Compound  Space group  Case  Method  Work function [eV]
CoPt2Ni2Si4  P3m1  (11-20)-oriented surface, 3.9 Å thick layer  DFT-r2SCAN  4.78